{"formula": "SiAs2Te4", "sg": "R-3m", "case": "electrons", "xc": "HSE06 + spin-orbit coupling", "Seebeck coefficient at 300 K (doping 1e+19 per cm³) [μV/K]": -192, "Seebeck coefficient at 300 K (doping 1e+20 per cm³) [μV/K]": -89, "Seebeck coefficient at 300 K (doping 1e+21 per cm³) [μV/K]": -55}
{"formula": "orthorhombic Hf3Zr3In2(001) surface", "sg": "Pmmm, no. 47", "case": "outermost layer HfZr, subsurface ZrIn", "xc": "r²SCAN", "work function [eV]": 3.97}
{"formula": "monoclinic Ni3PtSi4(001) surface", "sg": "Pm, no. 6", "case": "outermost layer Si, subsurface Ni, Ni, Si and Si", "xc": "r²SCAN", "work function [eV]": 4.54}
{"formula": "tetragonal Ac2PuN4", "sg": "I4/mmm, no. 139", "xc": "r²SCAN", "formation energy [eV/atom]": -1.29}
{"formula": "cubic K2HfNbO6", "sg": "Fm-3m, no. 225", "xc": "PET-OMAD-S (machine-learned potential)", "volume [Å³/atom]": 13.4}
{"formula": "B2 ScRh", "case": "holes", "xc": "r2SCAN + spin-orbit coupling", "remark": "The undoped crystal's own electrons and holes change the coefficient by 10 μV/K or more up to 10²¹ per cm³ at 300 K, up to 10²¹ at 600 K and up to 10²¹ at 900 K, and the second set's often at heavier doping and lower temperature too. Those values, of which some even have their sign reversed, hang on the overlap, and on giving electrons and holes the same relaxation time", "Seebeck coefficient at 900 K (doping 1e+18 per cm³) [μV/K]": -8, "Seebeck coefficient at 900 K (doping 1e+19 per cm³) [μV/K]": -8, "Seebeck coefficient at 900 K (doping 1e+20 per cm³) [μV/K]": -8, "Seebeck coefficient at 900 K (doping 1e+21 per cm³) [μV/K]": -1}
{"formula": "hexagonal yttrium orthoscandate (YScO3)", "sg": "P6_3cm, no. 185", "case": "magnesium atom occupying a scandium lattice site", "xc": "r2SCAN with HSE06 band edges", "zero phonon line (electron capture at charge 0) [eV]": 3.88, "relaxation energy (electron capture at charge 0) [eV]": 1.21, "mean phonon energy (electron capture at charge 0) [meV]": 52, "lower bound on the Huang Rhys factor (electron capture at charge 0)": 23.4, "classical barrier to nonradiative capture (electron capture at charge 0) [eV]": 1.47, "emission peak if radiative (electron capture at charge 0) [eV]": 2.67}
{"formula": "orthorhombic TiRu6Si5", "sg": "Cmmm, no. 65", "xc": "PBEsol", "remark": "without LO-TO splitting", "highest zone-center phonon [cm-1]": 460}
{"formula": "trigonal nickel diselenide (NiSe2)", "sg": "P-3m1, no. 164", "case": "sheet, 5 layers", "xc": "rVV10", "cleavage energy [J/m2]": 0.72}
{"formula": "C12H12N2Se2", "sg": "P-1", "xc": "PET-MAD-S 1.6+D3(BJ) (machine-learned potential)", "volume [Å³/atom]": 10.7}
{"formula": "SrMnOS", "sg": "Pnma", "xc": "HSE06", "calculated least direct gap [eV]": 3.67}
{"formula": "monoclinic LaBi3Te6", "sg": "P2_1/m, no. 11", "xc": "r2SCAN+rVV10", "mean Bader charge (La) [e]": 1.71, "mean Bader charge (Bi) [e]": 0.81, "mean Bader charge (Te) [e]": -0.69}
{"formula": "Ba2Sn3O8", "sg": "C2/m", "case": "+1.5% biaxial strain in the (001) plane", "xc": "r²SCAN", "energy relative to the unstrained cell [meV/atom]": 2.910, "mean in-plane stress, positive in tension [GPa]": 1.887}
{"formula": "amorphous La2Si2O7", "case": "S on O's site", "xc": "HSE06", "remark": "this method failed its lab check; a learned potential made the glass", "standard deviation over sites of the transition level above valence band (+2/+1) [eV]": 0.40, "standard deviation over sites of the transition level above valence band (+1/0) [eV]": 0.32, "standard deviation over sites of the transition level above valence band (0/-1) [eV]": 0.25, "standard deviation over sites of the transition level above valence band (+2/0) [eV]": 0.32}
{"formula": "tetragonal Al2SiSe", "sg": "I-42d, no. 122", "xc": "r²SCAN", "volume [Å³/atom]": 23.4}
{"formula": "Zn0.875Ni0.125TiO3", "sg": "R-3, no. 148", "case": "random alloy", "xc": "r2SCAN+U", "density [g/cm³]": 5.17, "volume above Vegard's law [%]": 0.0}
{"formula": "Mg5Te4S", "sg": "I-4m2", "xc": "r2SCAN+rVV10", "electron density of states mass [m_e]": 0.29, "effective density of conduction states at 300 K [per cm³]": 3.9e+18, "distance to the next conduction band [eV]": 0.60, "hole mass [m_e]": 1.0, "hole density of states mass [m_e]": 3.1, "effective density of valence states at 300 K [per cm³]": 1.4e+20}
{"formula": "monoclinic WO3", "sg": "P21/c", "case": "O vacancy, site 4e at 0.22 0.04 0.51", "xc": "DD-RSH-CAM", "remark": "further charges may be stable", "zero phonon line (hole capture at charge +1) [eV]": 3.23, "relaxation energy (hole capture at charge +1) [eV]": 0.46, "mean phonon energy (hole capture at charge +1) [meV]": 105, "classical barrier to nonradiative capture (hole capture at charge +1) [eV]": 4.20, "emission peak if radiative (hole capture at charge +1) [eV]": 2.77, "emission width at 300 K (hole capture at charge +1) [eV]": 0.53}
{"formula": "rhombohedral MgCdO2", "sg": "R3m, no. 160", "case": "lithium atom occupying a magnesium lattice site", "xc": "r2SCAN with HSE06 band edges", "remark": "further charges may be stable", "unpaired electrons (charge 0)": 1, "unpaired electrons (charge -1)": 0.00}
{"formula": "monoclinic MnPd8Pt2", "sg": "C2/m, no. 12", "xc": "r²SCAN", "volume [Å³/atom]": 14.9}
{"formula": "Sr2Au2Al", "sg": "Fdd2", "case": "(100) surface, 10.8 Å film", "xc": "HSE06", "density of states within about 0.2 eV of the Fermi level [states/eV per atom]": 0.383}
{"formula": "monoclinic Nb18N19", "sg": "C2, no. 5", "xc": "r²SCAN", "remark": "the magnetic order is undecided", "largest atomic moment [μB]": 0.11, "magnetisation [T]": 0.02, "size of the spin polarisation at Fermi level [%]": 37}
{"formula": "cubic TiIrCuAl", "sg": "F-43m, no. 216", "xc": "r²SCAN", "shear modulus [GPa]": 63.8, "Young's modulus [GPa]": 173, "Poisson ratio": 0.35, "density [g/cm³]": 9.86, "hydrostatic bulk modulus [GPa]": 196, "universal anisotropy index": 2.4}
{"formula": "monoclinic C2H4N2Se2", "sg": "P2_1/c, no. 14", "xc": "GW (G0W0@HSE06)", "calculated smallest direct gap [eV]": 4.027}